compound & space group & method & unit-cell volume [Å³] & number of formula units Z \\
\hline
monoclinic Ca₂Pd₂In₃ & C2/m, no. 12 & r²SCAN & 321.0 & 2 \\